Computed values

HSE06 + SOC run on Ba3In2P4 (C2/c), valence-band holes finished: Seebeck coefficient at 900 K and a carrier concentration of 1e+18 cm⁻³ = 611 μV K⁻¹, Seebeck coefficient at 900 K and a carrier concentration of 1e+19 cm⁻³ = 414 μV K⁻¹, Seebeck coefficient at 900 K and a carrier concentration of 1e+20 cm⁻³ = 230 μV K⁻¹, Seebeck coefficient at 900 K and a carrier concentration of 1e+21 cm⁻³ = 99 μV K⁻¹
DFT (r2SCAN) run on AuNi2Zn3Zr3 (P-62m) finished: mean Bader charge on zirconium atoms = 1.58 e, mean Bader charge on nickel atoms = -1.34 e, mean Bader charge on gold atoms = -1.29 e, mean Bader charge on zinc atoms = -0.25 e
r2SCAN+U run on LaMn2O12Sr3W2 (P1), T/K = 600 finished: lattice thermal conductivity κ_L in the a direction = 1.7 W/(m·K), lattice thermal conductivity along [010] = 1.5 W/(m·K), c-axis lattice thermal conductivity = 1.8 W/(m·K)
DFT (r2SCAN) run on BaIn3Sn (Imm2) finished: reflectance at a wavelength of 450 nm = 64 %, reflectance at a wavelength of 550 nm = 61 %, reflectance at a wavelength of 633 nm = 60 %, reflectance at a wavelength of 650 nm = 59 %